Computed values

When monoclinic ZrTiWN₄ (space group P2/m, #10) is calculated with r2SCAN, the density ρ is 7.73 g/cc, the cohesive energy is 6.57 eV per atom and the total density of states (TDOS) at E_F is 0.37 per eV per atom.

When rhombohedral CaBi₂Se₄ (space group R-3m, #166) is calculated with r2SCAN+rVV10, the E above hull is 19 meV atom⁻¹, the cohesive energy is 3.55 eV per atom, the density ρ is 6.49 g/cc and the formation energy with SOC is -0.885 eV per atom.

We ran r2SCAN+rVV10 with HSE06 band edges on substitutional zirconium on the yttrium site (Zr_Y) in monoclinic Rb₂YScTe₄ (space group P2/m, #10) and found that its N_unpaired (q = +1) is 0.00, its N_unpaired (q = 0) is 1 and its N_unpaired (q = -1) is 2.

We ran r2SCAN on triclinic Na₃Cu₃P₂S₈ (space group P1, #1) and found that its E_form is -0.7 eV per atom.

When orthorhombic Ag₂GeO₄ (space group Fddd, #70) is calculated with r2SCAN, the m_e*[001] is 0.57 m0, the a-axis electron effective mass is 0.81 m0 and the m_e*[010] is 28 m0.

When monoclinic KCdUTe₃ (space group P2₁/m, #11) is calculated with r2SCAN+rVV10, the E_form is -1.0 eV per atom.

We ran r2SCAN+rVV10 on BiSb3O9 (space group P21/m) and found that its compression modulus is 146 GPa.

We ran mTASK on the (010) surface of orthorhombic YAsSe (space group Pnma, #62) (d_slab = 5.8 Å) and found that its work function φ is 4.5 eV.

When tetragonal AgNi₂VS₄ (space group P-42m, #111) (-1.2% strain applied along the [110] axis) is calculated with LDA, the calculated band gap E_g is 0.0 eV.

When monoclinic Y₂MgVO₆ (space group P2₁/c, #14) is calculated with r2SCAN+U, the average on-site force constant of Y is 218 N/m, the average on-site force constant of Mg is 196 N/m, the average on-site force constant of V is 381 N/m and the average on-site force constant of O is 193 N/m.

We ran r2SCAN on orthorhombic Li₅ThP₃ (space group Cmcm, #63) and found that its volume per atom is 17 Å³ per atom.

We ran r2SCAN with HSE06 band edges on a native bismuth interstitial (Biᵢ) in hexagonal Bi₂Si₃O₉ (space group P6₃/m, #176) (remark: further charges may be stable) and found that its N_unpaired (q = +3) is 0.00, its N_unpaired (q = +2) is 1, its N_unpaired (q = +1) is 0.00, its N_unpaired (q = -1) is 0.00 and its N_unpaired (q = -2) is 1.

We ran r2SCAN+rVV10 on Im-3m Nb(110) on R-3m Ba3P2O8(0001) and found that its shortest interatomic distance across the interface is 2.07 angstrom and its interfacial dipole shift is 3.50 eV.

When monoclinic NiMnSc₂O₆ (space group P2₁/c, #14) is calculated with r2SCAN+U, the number of 2p electrons per oxygen atom in filled states is 5.0 and the VBM-referenced center of mass of the occupied O 2p partial DOS is -3.00 eV.

When orthorhombic Mg₂MnVN₄ (space group Pmn2₁, #31) is calculated with r2SCAN (remark: metallic, and in good metals electrons carry most of the heat), the K/G is 2.88, the longitudinal acoustic velocity is 7.29 km s⁻¹, the transverse acoustic velocity is 3.55 km s⁻¹, the Debye velocity is 3.99 km s⁻¹, the Debye temperature is 522 K and the amorphous limit of the lattice thermal conductivity is 1.5 W/(m·K).

We ran r2SCAN on trigonal BaY₆Si₃B₆O₂₄F₂ (space group P3m1, #156) (temp. 600 K) and found that its lattice thermal conductivity (k_L) is 2.8 W/(m·K), its monoisotopic lattice thermal conductivity is 2.8 W/(m·K), its lattice thermal conductivity at a grain size of 100 nm is 2.4 W/(m·K), its lattice heat diffusivity is 0.87 mm²/s, its isochoric heat capacity per unit volume is 3.25 MJ/(m³ K) and its heat-capacity-weighted anharmonic phonon linewidth as a percentage of frequency is 3.0.